Calculations on KLi2As [R3m] with PET-OMat-S+D3(BJ) (machine-learned potential) yield a Voigt–Reuss–Hill shear modulus of 12.09 GPa, an E_VRH of 30.45 GPa, a C11 of 71.75 GPa, a C12 of 6.92 GPa, a C13 of -0.72 GPa and a C33 of 43.05 GPa.
Calculations on MgCdHg2Se4 [Pm] with PET-MAD-S 1.6 (machine-learned potential) yield a Voigt–Reuss–Hill shear modulus of 13.69 GPa, an E_VRH of 37.42 GPa, a Voigt-Reuss-Hill Poisson ratio ν_VRH of 0.366, an isotropic aggregate VP of 3.241 km/s, a transverse elastic wave velocity in the polycrystal of 1.488 km/s and a Debye temperature from elastic constants of 163.1 K.
With PET-OMat-S (machine-learned potential), we obtain for ScPdAg [I4mm] a Voigt–Reuss–Hill shear modulus of 31.30 GPa, an E_VRH of 84.90 GPa, a C11 of 117.4 GPa, a C12 of 100.0 GPa, a C13 of 76.86 GPa and a C33 of 142.8 GPa.
With MACE-MPA-0 (machine-learned potential), we obtain for RuCo2PdNi4 [Pmmm] a Voigt–Reuss–Hill shear modulus of 104.5 GPa, an E_VRH of 267.5 GPa, a Voigt-Reuss-Hill Poisson ratio ν_VRH of 0.280, an isotropic aggregate VP of 5.943 km/s, a transverse elastic wave velocity in the polycrystal of 3.284 km/s and a Debye temperature from elastic constants of 475.8 K.
With PET-OMAD-S (machine-learned potential), we obtain for Hg2Zn7CdS4Se6 [Cm] a Voigt–Reuss–Hill shear modulus of 23.51 GPa, an E_VRH of 62.60 GPa, a maximum zone-centre vibrational frequency of the computational cell of 324.1 1/cm, a formation energy referenced to the R3m phases of HgZn4S2Se3 and HgCd4S2Se3 of 6.048 meV/atom, a Voigt-Reuss-Hill Poisson ratio ν_VRH of 0.332 and an isotropic aggregate VP of 4.035 km/s.
Calculations on VGa3 [I4/mmm] with PET-OMat-S (machine-learned potential) yield a Voigt–Reuss–Hill shear modulus of 65.87 GPa, an E_VRH of 165.4 GPa, a C11 of 193.9 GPa, a C12 of 106.2 GPa, a C13 of 53.60 GPa and a C33 of 203.4 GPa.
Calculations on Hf2Ir6C [Fm-3m] with MACE-MPA-0 (machine-learned potential) yield a Voigt–Reuss–Hill shear modulus of 125.0 GPa, an E_VRH of 323.9 GPa, a C11 of 408.5 GPa, a C12 of 191.9 GPa, a C44 of 137.5 GPa and a Voigt-Reuss-Hill Poisson ratio ν_VRH of 0.296.
With PET-OMat-S (machine-learned potential), we obtain for Fe2Si3Ge5As3P5 [P1] a Voigt–Reuss–Hill shear modulus of 67.54 GPa, an E_VRH of 161.6 GPa, a maximum zone-centre vibrational frequency of the computational cell of 430.4 1/cm, a formation energy referenced to the P1 phases of Fe2Si8As3P5 and Fe2Ge8As3P5 of 13.43 meV/atom, a Voigt-Reuss-Hill Poisson ratio ν_VRH of 0.196 and an isotropic aggregate VP of 6.072 km/s.
With PET-OMat-S (machine-learned potential), we obtain for Pd2AgZn [P4/mmm] a Voigt–Reuss–Hill shear modulus of 38.69 GPa, an E_VRH of 105.2 GPa, a C11 of 164.9 GPa, a C12 of 94.66 GPa, a C13 of 118.8 GPa and a C33 of 136.0 GPa.
With PET-OMAD-S (machine-learned potential), we obtain for ZrTiPd [P4/nmm] (remark: doubtful: it relaxed to a cell whose proportions differ from the given one's by over 8%) a Voigt–Reuss–Hill shear modulus of 46.31 GPa, an E_VRH of 123.9 GPa, a C11 of 179.3 GPa, a C12 of 83.05 GPa, a C13 of 110.6 GPa and a C33 of 182.0 GPa.
With SevenNet-l3i5 (machine-learned potential), we obtain for Co5Cu7 [Cmmm] a Voigt–Reuss–Hill shear modulus of 61.22 GPa, an E_VRH of 166.6 GPa, a Voigt-Reuss-Hill Poisson ratio ν_VRH of 0.361, an isotropic aggregate VP of 5.609 km/s, a transverse elastic wave velocity in the polycrystal of 2.618 km/s and a Debye temperature from elastic constants of 389.3 K.
With EAM (force field), we obtain for Ni4CuAgAl2 [Cmmm] (remark: doubtful: it relaxed to a cell whose proportions differ from the given one's by over 8%) a Voigt–Reuss–Hill shear modulus of 26.37 GPa, an E_VRH of 72.37 GPa, a maximum zone-centre vibrational frequency of the computational cell of 311.9 1/cm, a Voigt-Reuss-Hill Poisson ratio ν_VRH of 0.372, an isotropic aggregate VP of 4.301 km/s and a transverse elastic wave velocity in the polycrystal of 1.941 km/s.